Computed values

GaGdGe$_{2}$O$_{7}$ (P2$_{1}$/c, No. 14) by r2SCAN -> phonon free energy F$_{ph}$(50 K) 73 meV/atom, phonon free energy F$_{ph}$(100 K) 71 meV/atom, phonon free energy F$_{ph}$(200 K) 62 meV/atom, phonon free energy F$_{ph}$(298 K) 46 meV/atom, phonon free energy F$_{ph}$(600 K) -38 meV/atom, phonon free energy F$_{ph}$(1000 K) -204 meV/atom
NbLiO$_{2}$ (R3m, No. 160) by r2SCAN -> phonon free energy F$_{ph}$(50 K) 72 meV/atom, phonon free energy F$_{ph}$(100 K) 72 meV/atom, phonon free energy F$_{ph}$(200 K) 67 meV/atom, phonon free energy F$_{ph}$(298 K) 55 meV/atom, phonon free energy F$_{ph}$(600 K) -16 meV/atom, phonon free energy F$_{ph}$(1000 K) -165 meV/atom
Co(NO$_{3}$)$_{2}$·2H$_{2}$O (P2$_{1}$/c, No. 14) by r²SCAN+U+rVV10 -> phonon free energy F$_{ph}$(50 K) 156 meV/atom, phonon free energy F$_{ph}$(100 K) 155 meV/atom, phonon free energy F$_{ph}$(200 K) 147 meV/atom, phonon free energy F$_{ph}$(298 K) 134 meV/atom, phonon free energy F$_{ph}$(600 K) 67 meV/atom, phonon free energy F$_{ph}$(1000 K) -66 meV/atom
Ir$_{2}$LaB$_{2}$C (I4/mmm, No. 139) by r2SCAN -> phonon free energy F$_{ph}$(50 K) 63 meV/atom, phonon free energy F$_{ph}$(100 K) 60 meV/atom, phonon free energy F$_{ph}$(200 K) 47 meV/atom, phonon free energy F$_{ph}$(298 K) 26 meV/atom, phonon free energy F$_{ph}$(600 K) -75 meV/atom, phonon free energy F$_{ph}$(1000 K) -264 meV/atom
Hg$_{3}$S$_{2}$F$_{2}$ (I2$_{1}$3, No. 199) by r2SCAN -> phonon free energy F$_{ph}$(50 K) 26 meV/atom, phonon free energy F$_{ph}$(100 K) 18 meV/atom, phonon free energy F$_{ph}$(200 K) -9 meV/atom, phonon free energy F$_{ph}$(298 K) -48 meV/atom, phonon free energy F$_{ph}$(600 K) -209 meV/atom, phonon free energy F$_{ph}$(1000 K) -481 meV/atom
η-carbide Mn$_{3}$W$_{3}$C by r2SCAN -> phonon free energy F$_{ph}$(50 K) 46 meV/atom, phonon free energy F$_{ph}$(100 K) 44 meV/atom, phonon free energy F$_{ph}$(200 K) 29 meV/atom, phonon free energy F$_{ph}$(298 K) 5 meV/atom, phonon free energy F$_{ph}$(600 K) -108 meV/atom, phonon free energy F$_{ph}$(1000 K) -316 meV/atom
clinopyroxene ZnSiO$_{3}$ by r2SCAN -> phonon free energy F$_{ph}$(50 K) 86 meV/atom, phonon free energy F$_{ph}$(100 K) 84 meV/atom, phonon free energy F$_{ph}$(200 K) 76 meV/atom, phonon free energy F$_{ph}$(298 K) 62 meV/atom, phonon free energy F$_{ph}$(600 K) -14 meV/atom, phonon free energy F$_{ph}$(1000 K) -167 meV/atom
Mo$_{5}$As$_{4}$ (I4/m, No. 87) by r2SCAN -> phonon free energy F$_{ph}$(50 K) 36 meV/atom, phonon free energy F$_{ph}$(100 K) 34 meV/atom, phonon free energy F$_{ph}$(200 K) 20 meV/atom, phonon free energy F$_{ph}$(298 K) -5 meV/atom, phonon free energy F$_{ph}$(600 K) -124 meV/atom, phonon free energy F$_{ph}$(1000 K) -340 meV/atom
NaGaCl4 (P212121) by r²SCAN+rVV10 -> phonon free energy F$_{ph}$(50 K) 30 meV/atom, phonon free energy F$_{ph}$(100 K) 25 meV/atom, phonon free energy F$_{ph}$(200 K) 2 meV/atom, phonon free energy F$_{ph}$(298 K) -32 meV/atom, phonon free energy F$_{ph}$(600 K) -177 meV/atom, phonon free energy F$_{ph}$(1000 K) -428 meV/atom
BaSi$_{7}$P$_{10}$ (P1, No. 1) by r2SCAN -> phonon free energy F$_{ph}$(50 K) 56 meV/atom, phonon free energy F$_{ph}$(100 K) 54 meV/atom, phonon free energy F$_{ph}$(200 K) 43 meV/atom, phonon free energy F$_{ph}$(298 K) 24 meV/atom, phonon free energy F$_{ph}$(600 K) -72 meV/atom, phonon free energy F$_{ph}$(1000 K) -257 meV/atom
ethanol (C$_{2}$H$_{6}$O) (Pc, No. 7) by r²SCAN+rVV10 -> phonon free energy F$_{ph}$(50 K) 247 meV/atom, phonon free energy F$_{ph}$(100 K) 246 meV/atom, phonon free energy F$_{ph}$(200 K) 239 meV/atom, phonon free energy F$_{ph}$(298 K) 230 meV/atom, phonon free energy F$_{ph}$(600 K) 185 meV/atom, phonon free energy F$_{ph}$(1000 K) 92 meV/atom
CrLaTeO$_{6}$ (P$\bar{3}$1c, No. 163) by r²SCAN+U -> phonon free energy F$_{ph}$(50 K) 71 meV/atom, phonon free energy F$_{ph}$(100 K) 69 meV/atom, phonon free energy F$_{ph}$(200 K) 61 meV/atom, phonon free energy F$_{ph}$(298 K) 45 meV/atom, phonon free energy F$_{ph}$(600 K) -37 meV/atom, phonon free energy F$_{ph}$(1000 K) -202 meV/atom
Sn$_{2}$TeAt$_{2}$ (R$\bar{3}$m, No. 166) by r²SCAN+rVV10 -> phonon free energy F$_{ph}$(50 K) 10 meV/atom, phonon free energy F$_{ph}$(100 K) -2 meV/atom, phonon free energy F$_{ph}$(200 K) -41 meV/atom, phonon free energy F$_{ph}$(298 K) -92 meV/atom, phonon free energy F$_{ph}$(600 K) -295 meV/atom, phonon free energy F$_{ph}$(1000 K) -623 meV/atom
NbFeMn$_{2}$O$_{6}$ (R3, No. 146) by r²SCAN+U -> phonon free energy F$_{ph}$(50 K) 62 meV/atom, phonon free energy F$_{ph}$(100 K) 60 meV/atom, phonon free energy F$_{ph}$(200 K) 51 meV/atom, phonon free energy F$_{ph}$(298 K) 35 meV/atom, phonon free energy F$_{ph}$(600 K) -54 meV/atom, phonon free energy F$_{ph}$(1000 K) -227 meV/atom
MnTe$_{2}$O$_{5}$ (Pbcn, No. 60) by r²SCAN+U -> phonon free energy F$_{ph}$(50 K) 58 meV/atom, phonon free energy F$_{ph}$(100 K) 55 meV/atom, phonon free energy F$_{ph}$(200 K) 42 meV/atom, phonon free energy F$_{ph}$(298 K) 21 meV/atom, phonon free energy F$_{ph}$(600 K) -83 meV/atom, phonon free energy F$_{ph}$(1000 K) -275 meV/atom
AlSiAsSe (P3m1, No. 156) by r²SCAN+rVV10 -> phonon free energy F$_{ph}$(50 K) 44 meV/atom, phonon free energy F$_{ph}$(100 K) 40 meV/atom, phonon free energy F$_{ph}$(200 K) 25 meV/atom, phonon free energy F$_{ph}$(298 K) 0.0 meV/atom, phonon free energy F$_{ph}$(600 K) -116 meV/atom, phonon free energy F$_{ph}$(1000 K) -328 meV/atom
2Ha-TaSe$_{2}$ by r²SCAN+rVV10 -> phonon free energy F$_{ph}$(50 K) 30 meV/atom, phonon free energy F$_{ph}$(100 K) 26 meV/atom, phonon free energy F$_{ph}$(200 K) 6 meV/atom, phonon free energy F$_{ph}$(298 K) -24 meV/atom, phonon free energy F$_{ph}$(1000 K) -401 meV/atom
Mg$_{9}$Si$_{5}$ (P6$_{3}$/m, No. 176) by r2SCAN -> phonon free energy F$_{ph}$(50 K) 40 meV/atom, phonon free energy F$_{ph}$(100 K) 38 meV/atom, phonon free energy F$_{ph}$(200 K) 25 meV/atom, phonon free energy F$_{ph}$(298 K) 2 meV/atom, phonon free energy F$_{ph}$(600 K) -110 meV/atom, phonon free energy F$_{ph}$(1000 K) -317 meV/atom
Au$_{2}$SbS$_{2}$ (C2/m, No. 12) by r²SCAN+rVV10 -> phonon free energy F$_{ph}$(50 K) 28 meV/atom, phonon free energy F$_{ph}$(100 K) 20 meV/atom, phonon free energy F$_{ph}$(200 K) -8 meV/atom, phonon free energy F$_{ph}$(298 K) -46 meV/atom, phonon free energy F$_{ph}$(600 K) -205 meV/atom, phonon free energy F$_{ph}$(1000 K) -476 meV/atom
IrZnAgF$_{6}$ (P$\bar{3}$1c, No. 163) by r2SCAN -> phonon free energy F$_{ph}$(50 K) 47 meV/atom, phonon free energy F$_{ph}$(100 K) 43 meV/atom, phonon free energy F$_{ph}$(200 K) 28 meV/atom, phonon free energy F$_{ph}$(298 K) 3 meV/atom, phonon free energy F$_{ph}$(600 K) -112 meV/atom, phonon free energy F$_{ph}$(1000 K) -323 meV/atom
BaPtH4 (Immm, No. 71) by r2SCAN -> phonon free energy F$_{ph}$(50 K) 144 meV/atom, phonon free energy F$_{ph}$(100 K) 141 meV/atom, phonon free energy F$_{ph}$(200 K) 128 meV/atom, phonon free energy F$_{ph}$(298 K) 111 meV/atom, phonon free energy F$_{ph}$(600 K) 32 meV/atom, phonon free energy F$_{ph}$(1000 K) -116 meV/atom
Al$_{4}$Pt$_{13}$Y$_{6}$ (Im$\bar{3}$m, No. 229) by r2SCAN -> phonon free energy F$_{ph}$(50 K) 27 meV/atom, phonon free energy F$_{ph}$(100 K) 22 meV/atom, phonon free energy F$_{ph}$(200 K) -1 meV/atom, phonon free energy F$_{ph}$(298 K) -35 meV/atom, phonon free energy F$_{ph}$(600 K) -182 meV/atom, phonon free energy F$_{ph}$(1000 K) -436 meV/atom
Co2AlSi2 (P-3m1) by r2SCAN -> phonon free energy F$_{ph}$(50 K) 53 meV/atom, phonon free energy F$_{ph}$(100 K) 52 meV/atom, phonon free energy F$_{ph}$(200 K) 43 meV/atom, phonon free energy F$_{ph}$(298 K) 26 meV/atom, phonon free energy F$_{ph}$(600 K) -66 meV/atom, phonon free energy F$_{ph}$(1000 K) -245 meV/atom
SnIn$_{2}$CaTe$_{4}$ (P2/m, No. 10) by r²SCAN+rVV10 -> phonon free energy F$_{ph}$(50 K) 15 meV/atom, phonon free energy F$_{ph}$(100 K) 6 meV/atom, phonon free energy F$_{ph}$(200 K) -28 meV/atom, phonon free energy F$_{ph}$(298 K) -73 meV/atom, phonon free energy F$_{ph}$(600 K) -256 meV/atom, phonon free energy F$_{ph}$(1000 K) -559 meV/atom